Simulation summary

- GdPd7B2 (Fm-3m): DFT (r2SCAN) unit cell volume (40 atoms) 596.4 Å³, volume per atom 14.91 Å³
- BaLaV2O6 (I-4m2): r2SCAN+U unit cell volume (Z = 2) 242.6 Å³
- orthorhombic ScNi5 (Cmmm): HISS (remark: doubtful) unit cell volume 152.7 Å³, number of formula units Z 2, volume per atom 12.73 Å³
- triclinic In2AlGaSe4 (P1): PET-OMAD-S (machine-learned potential) cell volume 206.1 Å³, number of atoms in the cell 8, volume per atom 25.77 Å³
- seifertite (SiO2) (Pbcn): PET-OMat-S (machine-learned potential) conventional cell volume 94.68 Å³, number of atoms in the cell 12
- trigonal Au3InPd4 (P-3m1): PET-MAD-S 1.6 (machine-learned potential) unit cell volume 310.3 Å³, number of formula units Z 2, volume per atom 19.39 Å³
- monoclinic Cd3(TeO3)2Br2 (C2/m): r2SCAN+rVV10 unit-cell volume (Z = 2) 498.2 Å³, volume per atom 19.16 Å³
- rhombohedral Ti2V3Fe (R-3m): MS1 unit-cell volume (hexagonal axes, 18 atoms) 253.7 Å³, volume per atom 14.10 Å³
- orthorhombic NbMoN2 (Pmma): MACE-MPA-0 (machine-learned potential) cell volume V 84.03 Å³, number of formula units Z 2, volume per atom 10.50 Å³
- rhombohedral Ta2V3Nb (R-3m): DFT-PBEsol unit-cell volume (hexagonal axes, 18 atoms) 278.4 Å³
- orthorhombic ZnSi4C3N2 (Cmc2_1): DFT (r2SCAN) conventional cell volume 412.8 Å³, number of atoms in the cell 40, volume per atom 10.32 Å³
- tetragonal BeGa2GeN4 (I-42m): DFT (r2SCAN) unit cell volume (Z = 2) 164.5 Å³, volume per atom 10.28 Å³